Simulation summary

## trigonal Tl2ZrF6 (P-3m1)
vdW-DF2 results
cell volume V (9 atoms): 162.2 Å³

## tetragonal CuBS2 (I-42d)
DFT-HSE06 results
cell volume V: 226.6 Å³
number of atoms in the cell: 16

## LaNb3O6 (P6322)
DFT-r2SCAN results
cell volume V (Z = 2): 272.8 Å³
volume per atom: 13.64 Å³

## tetragonal Ca4Zn2N2BiSb (P4/mmm)
MACE-MPA-0 (machine-learned potential) results
cell volume V (Z = 1): 210.1 Å³
volume per atom: 21.01 Å³